Calculated properties

compound  space group  theory  remark  bulk/shear modulus ratio  longitudinal sound velocity [km s⁻¹]  sound velocity v_T (shear mode) [km s⁻¹]  average sound speed v_avg [km s⁻¹]  Debye temp. [K]  minimum lattice thermal conductivity [W m-1 K-1]
BaGaB4O8(OH)·H2O  P-1, triclinic  DFT (r2SCAN)  -  2.49  5.27  2.69  3.02  407  1.2
AlMn6P4  P-6m2, hexagonal  DFT (r2SCAN)  metallic, and in good metals electrons carry most of the heat  1.59  6.02  3.52  3.91  500  1.3
C10H6Br4Cl2HgN2  P-4b2, tetragonal  r2SCAN+rVV10  -  2.46  2.77  1.42  1.59  192  0.51
Sr3Au8In3  C2/m  DFT (r2SCAN)  metallic, and in good metals electrons carry most of the heat  3.47  2.96  1.35  1.52  158  0.38
CdIn4Sb4S  R3m  r2SCAN+rVV10  -  2.25  3.69  1.95  2.18  203  0.41
Zn3Pt4Mn  I4/mmm, tetragonal  DFT (r2SCAN)  metallic, and in good metals electrons carry most of the heat  2.64  4.37  2.19  2.46  301  0.83
NiMn2Se3  P21/m  r2SCAN+rVV10  metallic, and in good metals electrons carry most of the heat  1.60  3.59  2.09  2.32  258  0.60
ZnSr2As  Amm2, orthorhombic  r2SCAN+rVV10  metallic, and in good metals electrons carry most of the heat  1.45  4.13  2.48  2.74  267  0.54
Ba4SbAsO  I4mm, tetragonal  r2SCAN+rVV10  -  1.90  3.56  1.98  2.20  201  0.39
CuSmS2  P2_1/c, monoclinic  DFT (r2SCAN)  -  1.91  4.89  2.72  3.02  335  0.80
PtRhGe2  Pmn2_1, orthorhombic  DFT (r2SCAN)  metallic, and in good metals electrons carry most of the heat  2.12  4.89  2.63  2.94  350  0.90
TaCoNiRh  Pmmm  DFT (r2SCAN)  metallic, and in good metals electrons carry most of the heat  1.87  5.77  3.22  3.59  456  1.2
InPtPdHf  F-43m, cubic  DFT (r2SCAN)  metallic, and in good metals electrons carry most of the heat  4.76  3.99  1.61  1.83  209  0.59
V2Ba3O7  I4/mmm, tetragonal  r2SCAN+U  -  1.92  5.65  3.13  3.49  431  1.1
CrNi6Au  P4/mmm  DFT (r2SCAN)  metallic, and in good metals electrons carry most of the heat  2.14  5.36  2.87  3.21  422  1.2
AlAuAgMg  F-43m, cubic  DFT (r2SCAN)  metallic, and in good metals electrons carry most of the heat  3.06  4.12  1.97  2.21  258  0.69
Ba2PdScO6  Fm-3m  DFT (r2SCAN)  metallic, and in good metals electrons carry most of the heat  1.71  6.46  3.70  4.11  514  1.4
Os5Tb12C15  P-62m, hexagonal  DFT (r2SCAN)  metallic, and in good metals electrons carry most of the heat  1.86  4.67  2.61  2.91  344  0.87
Au4CuTa  P4/mmm, tetragonal  DFT (r2SCAN)  metallic, and in good metals electrons carry most of the heat  4.17  3.56  1.52  1.72  201  0.57
AlAgY  Imm2, orthorhombic  DFT (r2SCAN)  metallic, and in good metals electrons carry most of the heat  1.79  4.95  2.80  3.12  334  0.76
Ti2MnMgO6  R3, rhombohedral  r2SCAN+U  -  2.13  8.21  4.41  4.93  668  2.0
RuFeLa2Si4  Amm2, orthorhombic  DFT (r2SCAN)  metallic, and in good metals electrons carry most of the heat  1.59  5.78  3.38  3.75  420  0.99
Ga4Pt5La2  Fmmm, orthorhombic  DFT (r2SCAN)  metallic, and in good metals electrons carry most of the heat  2.47  4.12  2.12  2.37  263  0.64
Rh2Ni2La3As4  P-3m1, trigonal  DFT (r2SCAN)  metallic, and in good metals electrons carry most of the heat  2.44  4.72  2.43  2.72  296  0.71